According to DFT-PBEsol, LiSc2Zn4Al [P4/mmm] has a net moment of 0.00 μB/atom.
According to DFT-r2SCAN, Y4GaGe3 [Pmm2] has a net moment of 0.00 μB/atom.
According to r2SCAN+rVV10, Ca2Ir2Ga [C2/c] has a net moment of 0.00 μB/atom.
At the r2SCAN+rVV10 level, Fe3Al2Si3 [P-1] shows a net moment of 0.00 μB/atom.
At the DFT-r2SCAN level, Y3Co2B2N3 [I4/mmm] shows a net moment of 0.00 μB/atom.
According to r2SCAN+U, Li2TiO3 [Imm2] has a net moment of 0.00 μB/atom.
At the DFT-r2SCAN level, Co5Cu2 [R-3m] shows a net moment of 1.27 μB/atom.
At the r2SCAN+rVV10 level, BaCuP [P2_13] shows a net moment of 0.00 μB/atom.
According to r2SCAN+U, BaFe2F7 [P-1] has a net moment of 0.10 μB/atom.
At the DFT (LDA) level, K2MnBr4 [I4/mmm] (remark: not the ground state) shows a net moment of 0.71 μB/atom.
At the DFT-r2SCAN level, W3Ni [Pm-3n] shows a net moment of 0.00 μB/atom.
At the r2SCAN+rVV10 level, VSiO3 [C2/c] shows a net moment of 0.00 μB/atom.
At the DFT-r2SCAN level, HfPtGe [Pnma] shows a net moment of 0.00 μB/atom.
At the DFT (LDA) level, Mn2Ir5Rh5 [Pmmm] shows a net moment of 0.29 μB/atom.
According to r2SCAN+rVV10, Ti2Ni3Bi3 [P3_112] (remark: the magnetic order is undecided) has a net moment of 0.02 μB/atom.
According to r2SCAN+rVV10, ZnPt2Te2 [R-3m] has a net moment of 0.00 μB/atom.